r2SCAN gives In2ScTi5Ag4 (No. 139) (remark: doubtful: the cell and its end members may not have kept one structure) a mixing enthalpy with respect to P4/mmm InSc3Ag2 and P4/mmm InTi3Ag2 of 23.94 meV/atom.